Crystal  Symmetry  Case  Theory  Remark  Result  measured
Hf₂ZrTe₄SSe  Cm, no. 8  -  r²SCAN+D3(BJ)  -  density ρ 6.857 g/cm^3; mean nearest-neighbour distance 2.711 Å; lattice parameter a 14.88 Å; unit-cell edge length b 3.860 Å; c lattice constant 9.476 Å; β (conventional cell) 107.9 °  -
amorphous La48Ba24Al17Ti11 oxide  -  -  r²SCAN+rVV10  a learned potential made the glass  density ρ 5.352 g/cm^3; elastic modulus (E) 60.388 GPa; average cation coordination number 5.877; average distance between bonded atoms 2.410 Å; energy of formation from the elements -3.449 eV per atom  -
CsNa₂SbO₄  I4̄2m, no. 121  -  r2SCAN  -  density ρ 4.168 g/cm^3; mean nearest-neighbour distance 2.146 Å; lattice parameter a 6.032 Å; c lattice constant 7.987 Å; mean distance d_avg of the 8 nearest atoms from the Cs site 3.109 Å  -
a-Al₂O₃-Y₂O₃ (31 mol% Y₂O₃, balance Al₂O₃)  -  -  r²SCAN+rVV10  a learned potential made the glass  density ρ 3.843 g/cm^3; elastic modulus (E) 118.338 GPa; average cation coordination number 5.029; average distance between bonded atoms 2.001 Å; energy of formation from the elements -3.422 eV per atom  -
Mg₃Be₈Al₆Ge₂N₁₆  C2/m, no. 12  -  r2SCAN  -  density ρ 3.52 g/cm^3; ΔE vs. competing phases 113 meV per atom; E_coh per atom 5.18 eV per atom  -
AlWO₄  C2/m, no. 12  -  r²SCAN+rVV10  -  density ρ 7.73 g/cm^3; ΔE vs. competing phases -28 meV per atom; E_coh per atom 6.68 eV per atom  density 7.69 g/cm³ (single crystal)
GaHfTaN4  Imma  -  r2SCAN  -  density ρ 9.54 g/cm^3; ΔE vs. competing phases 105 meV per atom; E_coh per atom 6.37 eV per atom  -
Sc₆In₅Al  Cmmm, no. 65  -  r2SCAN  -  density ρ 5.53 g/cm^3  -
chalcopyrite CuBSe2  I-42d  no spin  r²SCAN+rVV10  -  density ρ 5.77 g/cm^3; E_coh per atom 4.15 eV per atom  -
YCuSi₂  P2₁/m, no. 11  -  r2SCAN  -  density ρ 5.14 g/cm^3  -
AlOF  Pmn21  -  r2SCAN  -  density ρ 3.67 g/cm^3; ΔE vs. competing phases 89 meV per atom; E_coh per atom 5.91 eV per atom  -
CdBe4Te5  P-4m2  -  r²SCAN+rVV10  -  density ρ 5.29 g/cm^3; ΔE vs. competing phases 34 meV per atom; E_coh per atom 3.36 eV per atom  -
Mg₂ScWS₆  R3, no. 146  -  r2SCAN  -  density ρ 3.948 g/cm^3; mean nearest-neighbour distance 2.440 Å; lattice parameter a 6.331 Å; c lattice constant 17.08 Å; mean nearest-neighbour (NN) distance of sulfur for a coordination number of 4 2.537 Å  -
Li₆FeH₈  Fm3̄m, no. 225  -  r2SCAN  -  density ρ 1.48 g/cm^3; ΔE vs. competing phases 21 meV per atom; E_coh per atom 2.59 eV per atom  -
RhZn15Sn16Sb32  P-4  -  HSEsol  -  density ρ 5.81 g/cm^3; ΔE vs. competing phases 42 meV per atom  -
amorphous Co84Ta10W6  -  -  r2SCAN  a learned potential made the glass; some cells are partly ordered  density ρ 11.0 g/cm^3  -